compound  space group  system  theory  result
Ti2FeNiPt2Al2  P-4m2  -  DFT-r2SCAN  mean Bader basin volume V_Bader of Ti 9.2 Å^3; mean Bader basin volume V_Bader of Fe 14.7 Å^3; mean Bader basin volume V_Bader of Ni 14.9 Å^3; mean Bader basin volume V_Bader of Pt 25.3 Å^3; mean Bader basin volume V_Bader of Al 6.4 Å^3
BaLa2TiO6  R3  -  DFT-PBEsol  minimum optical phonon frequency ω_min at the Γ point (imaginary modes negative) 79.73 1/cm; ⟨ε_∞⟩ 4.913; polarization-averaged long-wavelength refractive index 2.216; birefringence n_∥ − n_⊥ relative to the optic axis -0.098
zircon-type lutetium orthovanadate  -  -  DFT-r2SCAN  mean optical dielectric constant 4.10; mean static relative permittivity ε_s 12.3; mean polar optical phonon energy 59 meV; average phonon energy ⟨ħω⟩ 48 meV
Ca2FeIr3Si4  P-4m2  -  DFT-r2SCAN  ħω_p 2.99 eV; RMS Fermi velocity 3.30 ×10⁵ m/s; ρλ 19.5 ×10⁻¹⁶ Ω m²; ħω_p,min 1.52 eV; maximum Drude plasma frequency 3.50 eV; ρλ product along the best axis 14.5 ×10⁻¹⁶ Ω m²
Sr3RhZn  Pmmn  -  DFT-r2SCAN  L* 77; CIE 1976 a* coordinate -2; CIELAB b* -3; C* value in CIELAB color space 4
Cs2NiAtO6  C2/m  -  r²SCAN+U  oxygen 2p occupation number per atom 4.9; normalized first moment of the occupied O 2p projected density of states about the VBM -2.05 eV
(SOF3)(BF4)  R3m  (10-11) facet  r²SCAN+rVV10  surface energy 0.27 J/m^2
IrNi3Si2  Pmc21  Cu-on-Ni substitution (next to 8 Ni and 5 Si), 1-in-12 replacement  DFT-PBEsol  substitutional energy 0.67 eV